r2SCAN+rVV10 predicts that Ag5Br4Cl2 (C2/m, No. 12) has a colour CIELAB (L*) of 38, a colour CIELAB (a*) of -2, a colour CIELAB (b*) of -5 and a colour CIELAB (C*) of 6.
optB88-vdW predicts that MgRhIn2 (Cmcm) has a density of states within about 0.4 eV of the Fermi level of 0.385 states/eV per atom.
r2SCAN meta-GGA predicts that BaMgIn2 (R-3m, No. 166) has an absorption of a small sphere in water (400 to 700 nm) of 15 μm²/μm³ and an absorption of a small sphere in water (700 to 1350 nm) of 5.3 μm²/μm³.
r2SCAN meta-GGA gives LaPd2PtGe (I4mm, No. 107) (remark: metallic, and in good metals electrons carry most of the heat) a bulk over shear modulus of 3.07, a longitudinal sound speed of 4.20 km/s, a transverse sound speed of 2.00 km/s, a mean sound speed of 2.25 km/s, a Debye temperature of 250 K and a minimum lattice thermal conductivity of 0.63 W/(m K).